{"compound": "tetragonal Pt5Rh3", "space_group": "P4/mmm", "method": "DFT (r2SCAN)", "magnetization [T]": 0.19, "spin polarisation at the Fermi level [%]": 8}
{"compound": "orthorhombic Co5Mn6Ni", "space_group": "Immm", "method": "DFT (r2SCAN)", "magnetization [T]": 2.11, "spin polarisation at the Fermi level [%]": 84}